We ran RPA+ on r2SCAN's orbitals on Sn migration by the interstitial mechanism in SiGe (ordered zinc-blende, charge +2) (remark: In r2SCAN, at the highest saddle, a mostly empty level lies below the host's valence edge, so the defect may not quite hold this charge there; At the highest saddle the closed shell isn't the lowest electronic state; r2SCAN's gap at that k-point is only 0.16 eV in one structure, and the RPA is unsure at small gaps) and found that its energy barrier for migration in three dimensions is 1.56 eV.

When Au interstitial migration in rhombohedral lanthanum aluminate (R$\bar{3}$c, #167) (charge state +3) is calculated with DFT-r2SCAN, the 3D migration energy barrier E$_m$ is 3.00 eV.

When Na interstitial migration in MgO (magnesium oxide) (charge state +1) is calculated with DFT-HSE06 (remark: this method missed its lab check), the energy barrier for migration in three dimensions is 0.31 eV.

We ran r2SCAN on a learned potential's paths on Al vacancy diffusion in Al$_5$C$_3$N (P6$_3$mc, #186) (ion charge: 3, path: the easiest) and found that its migration barrier is 1.63 eV.

We ran r2SCAN on a learned potential's paths on Ba vacancy diffusion in BaLa$_2$O$_4$ (Pnma, #62) (ion charge: 2, path: the easiest) and found that its migration barrier is 0.72 eV.

We ran DFT-r2SCAN on Br interstitial migration in wurtzite beryllium oxide (P6$_3$mc, #186) (charge state +1) and found that its migration barrier within the (0 0 1) plane is 2.18 eV and its upper limit of the migration energy for three-dimensional diffusion is 2.31 eV.

When Pd migration by the interstitial mechanism in ZrO2 (monoclinic, charge 0) is calculated with DFT-r2SCAN (remark: this method missed its lab check), the migration energy within the (1 0 0) plane is 2.36 eV.

We ran CCSD(T) embedded in RPA+ on S interstitial migration in β-silicon nitride (charge state -2) (remark: this method missed its lab check) and found that its energy barrier to migration along [0 0 1] is 0.07 eV.

We ran r2SCAN on a learned potential's paths on B migration by the vacancy mechanism in AlB2-type NbB2 (P6/mmm) (path: the easiest) and found that its migration barrier is 1.47 eV.

We ran r2SCAN on a learned potential's paths on Cr migration by the vacancy mechanism in Cr5B3 (I4/mcm) (path: the easiest) and found that its migration barrier is 2.44 eV.

We ran RPA+ on r2SCAN's orbitals on diffusion of the Al$_{\mathrm{Ga}}$-V$_{\mathrm{Ga}}$ complex in β-gallium oxide (charge state -3) (remark: r2SCAN's barrier changed by -0.31 eV from the smaller supercell to the larger, so it may not be converged in the cell's size; this method missed its lab check) and found that its energy barrier to migration along [0 1 0] is 2.18 eV.

We ran DFT-r2SCAN on La migration by the interstitial mechanism in ZnS (F-43m) (zinc-blende, charge +3) and found that its 3D migration energy barrier E$_m$ is 0.90 eV.